Simulation summary

Crystal; Symmetry; Theory; Remark; Result
Y2NiF8; C2/m; r2SCAN+U; has imaginary modes; "most negative vibrational frequency of the lattice -57 cm⁻¹; ω_max 658 cm⁻¹; highest zone-centre LO frequency 658 cm⁻¹"
Sr₄CaAu₂O₈; I4/mmm; DFT (r2SCAN); has imaginary modes; "most negative vibrational frequency of the lattice -37 cm⁻¹; ω_max 621 cm⁻¹; highest zone-centre LO frequency 610 cm⁻¹"
AsTeSe2; P1; r2SCAN+rVV10; has imaginary modes; "most negative vibrational frequency of the lattice -12 cm⁻¹; ω_max 273 cm⁻¹; highest zone-centre LO frequency 272 cm⁻¹"
SrAgMgF₆; P4₂nm; DFT (r2SCAN); has imaginary modes; "most negative vibrational frequency of the lattice -105 cm⁻¹; ω_max 521 cm⁻¹; highest zone-centre LO frequency 516 cm⁻¹"
SrRh(PO₄)₂; C2/m; DFT (r2SCAN); has imaginary modes; most negative vibrational frequency of the lattice -55 cm⁻¹
Ba₂InPaO₆; Fm-3m; DFT (r2SCAN); has imaginary modes; "most negative vibrational frequency of the lattice -116 cm⁻¹; ω_max 768 cm⁻¹"
copper(II) tantalate; Imm2; DFT (r2SCAN); has imaginary modes; "most negative vibrational frequency of the lattice -22 cm⁻¹; ω_max 942 cm⁻¹"
Sc₃Al₃C₂O₅; P6₃/mmc; DFT (r2SCAN); has imaginary modes; "most negative vibrational frequency of the lattice -67 cm⁻¹; ω_max 814 cm⁻¹"